Computed values

* MgO(100) (Fm-3m)/BaO2H2(001) (P2_1/c) junction: r²SCAN+rVV10 with HSE06 band edges valence band offset Ev(film) − Ev(substrate) 0.69 eV, conduction band offset Ec(film) − Ec(substrate) 0.90 eV
* F-43m GaN(100) on P4/nmm BaHBr(001): r²SCAN+rVV10 with HSE06 band edges valence band offset Ev(film) − Ev(substrate) -0.272 eV, conduction band offset Ec(film) − Ec(substrate) -1.35 eV
* Ca3Ti2O7(100) (Cmc2_1)/GaAs(100) (F-43m) junction: r²SCAN+rVV10 with HSE06 band edges valence band offset Ev(film) − Ev(substrate) -3.19 eV, conduction band offset Ec(film) − Ec(substrate) -0.464 eV
* CuAlSe2(101) (I-42d)/CuInS2(101) (I-42d) junction: HSE06 (remark: not checked against measurements) valence band offset Ev(film) − Ev(substrate) 0.01 eV, conduction band offset Ec(film) − Ec(substrate) 1.13 eV